With r²SCAN+rVV10, we obtain for MgGaAlSe4 (I-4, no. 82) a unit cell volume of 351.0 Å³ and a number of formula units Z of 2.